{"formula": "C15 NaAu₂", "xc": "r²SCAN", "volume of the unit cell [Å³]": 482.4, "number of formula units Z": 8}
{"formula": "Pd-Ag-Zn compound PdAg₂Zn₄", "sg": "P2/m", "xc": "r²SCAN", "volume of the unit cell [Å³]": 107.3, "number of formula units Z": 1, "volume per atom [Å³]": 15.33}
{"formula": "Y₃RhPt₂Zn₂In", "sg": "Amm2", "xc": "r²SCAN", "volume of the unit cell (18 atoms) [Å³]": 361.1, "volume per atom [Å³]": 20.06}
{"formula": "pyrochlore cadmium pyrotantalate", "xc": "r²SCAN", "volume of the unit cell [Å³]": 1123, "number of atoms in the cell": 88, "volume per atom [Å³]": 12.76}
{"formula": "Mg₂Pt₃Si₅ (magnesium platinum silicide)", "sg": "Cmc2₁", "xc": "r²SCAN", "volume of the unit cell [Å³]": 628.0, "number of atoms in the cell": 40, "volume per atom [Å³]": 15.70}
{"formula": "LiCa₂Mn₂P₃ (lithium calcium manganese phosphide)", "sg": "P6₃/mmc", "xc": "r²SCAN", "volume of the unit cell (Z = 2) [Å³]": 313.9, "volume per atom [Å³]": 19.62}
{"formula": "Rh-Ga-Al compound RhGa₄Al", "sg": "I4/mcm", "xc": "r²SCAN", "volume of the unit cell [Å³]": 395.0, "number of atoms in the cell": 24}
{"formula": "HfZr2Au", "sg": "P4/mmm", "xc": "r²SCAN", "volume of the unit cell (4 atoms) [Å³]": 85.05}
{"formula": "Cd-Zn-Sn compound CdZn₂Sn", "sg": "F4̄3m", "xc": "RPBE", "volume of the unit cell (Z = 4) [Å³]": 348.4, "volume per atom [Å³]": 21.77}
{"formula": "LaTh3Se4", "sg": "Cmmm", "xc": "r2SCAN+rVV10", "volume of the unit cell (16 atoms) [Å³]": 422.4, "volume per atom [Å³]": 26.40}
{"formula": "Hf₃S₂Se₂Te₂", "sg": "P3m1", "xc": "r2SCAN+D3(BJ)", "volume of the unit cell [Å³]": 234.3, "number of atoms in the cell": 9}
{"formula": "WNb₂CN₂", "sg": "Amm2", "xc": "PET-OMat-S (machine-learned potential)", "volume of the unit cell [Å³]": 131.5, "number of atoms in the cell": 12}
{"formula": "K₃Na₁₁Co₂O₉ (potassium sodium cobalt oxide)", "sg": "P3", "xc": "PBE+U", "volume of the unit cell [Å³]": 397.5, "number of formula units Z": 1}
{"formula": "Cu₅FeSc₆O₁₃ (copper iron scandium oxide)", "sg": "P3m1", "xc": "r2SCAN+U", "volume of the unit cell [Å³]": 316.2, "number of atoms in the cell": 25}
{"formula": "Pt-Cd compound Pt₅Cd", "sg": "Cmmm", "xc": "GAM", "volume of the unit cell (Z = 2) [Å³]": 197.9}
{"formula": "Y-Mg-Ga compound YMgGa₃", "sg": "I4̄m2", "xc": "r²SCAN", "volume of the unit cell (Z = 2) [Å³]": 197.2}
{"formula": "Y₂Pt₄Ge₃Sb", "sg": "P4̄m2", "xc": "r²SCAN", "volume of the unit cell (Z = 1) [Å³]": 192.4}
{"formula": "SnWO5", "sg": "Pmc21", "xc": "GGA-PBEsol", "volume of the unit cell [Å³]": 230.3, "number of formula units Z": 2}
{"formula": "W-Pd-Pt compound W₂Pd₃Pt₃", "sg": "C222", "xc": "HSE", "volume of the unit cell [Å³]": 237.1, "number of atoms in the cell": 16, "volume per atom [Å³]": 14.82}
{"formula": "Zr₄FeNiAs₂ (zirconium iron nickel arsenide)", "sg": "Pm", "xc": "GGA-PBEsol", "volume of the unit cell (8 atoms) [Å³]": 137.8, "volume per atom [Å³]": 17.22}
{"formula": "tetragonal tungsten monoboride", "xc": "GGA-PBEsol", "volume of the unit cell [Å³]": 164.5, "number of atoms in the cell": 16}
{"formula": "fluorite calcium fluoride", "xc": "GGA-PBEsol", "volume of the unit cell (Z = 4) [Å³]": 159.3}
{"formula": "Pb₂NiO₃F", "sg": "P4/nmm", "xc": "r2SCAN+rVV10", "volume of the unit cell (Z = 2) [Å³]": 190.6, "volume per atom [Å³]": 13.61}
{"formula": "CaY₂O₄ (calcium yttrium oxide)", "sg": "Fd3̄m", "xc": "r²SCAN", "volume of the unit cell (Z = 8) [Å³]": 884.8, "volume per atom [Å³]": 15.80}